Simulation summary

Compound & Space group & Case & Functional & Remark & Highest zone-center phonon frequency [cm⁻¹] \\
\hline
Al₃PtTiW & Amm2 & - & SevenNet-0 (machine-learned potential) & without LO-TO splitting & 287 \\
Al₂Ru₃W & P4/mmm & -1% (100) biaxial strain & hybrid DFT (HSE06) & without LO-TO splitting & 403 \\
MgSi₄ & I4/m & - & MACE-MPA-0 (machine-learned potential) & without LO-TO splitting & 234 \\
O₄SnZr & I4̄m2 & - & DFT (r2SCAN) & without LO-TO splitting & 708 \\
Au₂NaRb₃Sb₂ & Pm & - & DFT (PBEsol) & without LO-TO splitting & 183 \\
Cu₂GeHgS₂Te₂ & Fmm2 & - & DFT (PBEsol) & without LO-TO splitting & 306 \\